Formula & Space group & Functional & Remark & Result \\
\hline
tetragonal Ru-Pt-Al compound Ru$_2$PtAl$_3$ & P4/mmm, tetragonal & DFT (PBEsol) & without LO-TO splitting & highest zone-center phonon frequency 357 cm⁻¹ \\
trigonal PbSbTe & P3m1, trigonal & HSE06, intrinsic part, bands filled at 300 K & - & spin Hall conductivity in HSE06 16 ħ/e S/cm; spin Hall conductivity in HSE06 with the spin along its own flow 29 ħ/e S/cm \\